Simulation summary

- Cu2CoCrO4 (space group P-3m1): r2SCAN+U distance between the nearest copper and oxygen atoms 1.83 Å, distance between the nearest cobalt and oxygen atoms 1.93 Å, distance between the nearest chromium and oxygen atoms 1.97 Å
- ε-Hf3N2: OFR2 near-Fermi-level density of states (DOS, window half-width ≈ 0.2 eV) 0.288 states/eV per atom
- LaIrZn (space group P-6m2): LDA heat of formation -0.50 eV per atom
- CaMo2O8Pb (space group P-3m1, trigonal): r²SCAN Vzz(Ca) -2.83 ×10²¹ V/m², calcium electric field gradient (EFG) asymmetry parameter 0.00, magnitude of CQ(Ca) 2.80 MHz, highest ν_NQR(Ca) 0.599 MHz, Vzz(Pb) -23.4 ×10²¹ V/m², lead electric field gradient (EFG) asymmetry parameter 0.00
- Ba5Bi5Sb2 (space group C2/m, monoclinic): r2SCAN+rVV10 average volume per atom 39.5 Å3/atom
- Ba2NNbO3 (space group Cmcm, orthorhombic): r²SCAN (remark: has imaginary modes) phonon ω_min (imaginary modes negative) -192 cm^-1, upper limit of the phonon spectrum 918 cm^-1, frequency of the uppermost LO branch as q → 0 918 cm^-1
- MoSi6Zr (space group P4/mmm, tetragonal), in the unit cell of ZrMoAl6: LDA magnetization M 0.00 μB/atom
- TiS2I2 (space group P-1), sheet, 2 layers: rVV10 surface electron affinity χ 5.20 eV
- hexagonal Li3Sb (space group P63/mmc), carriers: electrons: a model fitted to full electron-phonon transport (PBEsol, on bands fitted to HSE06's) maximum n-type power factor (direction-averaged, from a model fitted to full matrix elements) 7.9 μW/(cm K²)
- BBi2Sc6 (space group Fm-3m, cubic): r²SCAN Sc 3d partial density of states at the Fermi level per eV per Sc atom 0.83, B 2p partial density of states at the Fermi level per eV per B atom 0.20, Bi 6s partial density of states at the Fermi level per eV per Bi atom 0.018, Bi 6p partial density of states at the Fermi level per eV per Bi atom 0.044
- MgMn5O9F (space group P1): r2SCAN+U shifted to the HSE06 gap E_onset (direct absorption, α = 1/μm) 3.10 eV, computed absorption onset energy minus bandgap 0.14 eV, α at 589 nm (direct transitions only) 0.00 per μm, ideal solar cell efficiency η (thickness L = 0.5 μm, direct absorption) 3.5 %
- (11-20) AlGe2Hf3LaO18Sr5 surface (space group P3, trigonal): band alignment (HSE06, as a correction to r2SCAN) barrier height for electron injection from GaN (HSE06) 2.18 eV, valence-band discontinuity ΔEv seen by holes from GaN (HSE06 hybrid functional) 1.03 eV, limiting energy barrier from GaN at the lowest-energy facet with the HSE06 hybrid functional 1.03 eV
- BiBrSr4Te2 (space group I4/mmm, tetragonal): r2SCAN+rVV10 average Bader volume per Sr atom 21.2 Å^3, average Bader volume per Bi atom 59.0 Å^3, average Bader volume per Te atom 54.0 Å^3, average Bader volume per Br atom 42.4 Å^3
- AlZn6 (space group P4/nbm, tetragonal): r²SCAN interband part of Im ε(ω) at a photon energy of 0.5 eV 133, interband part of Im ε(ω) at a photon energy of 0.75 eV 95, interband part of Im ε(ω) at a photon energy of 1 eV 114, interband part of Im ε(ω) at a photon energy of 1.25 eV 84, interband part of Im ε(ω) at a photon energy of 1.5 eV 50, interband part of Im ε(ω) at a photon energy of 2 eV 23
- GeMoO4 (space group I4_1md, tetragonal): r2SCAN+U and HSE06 εs 17.6
- CaHfGeO5 (space group C2/c), +2% biaxial strain in the (001) plane: PBEsol frequency of the lowest Γ-point optical mode (negative values denote imaginary frequencies) 29.96 cm^-1, average ε∞ 3.830, directionally averaged long-wavelength refractive index 1.957